When tetragonal caesium tin bromide is calculated with r2SCAN+rVV10, the net spin moment is 0.0 μB/atom.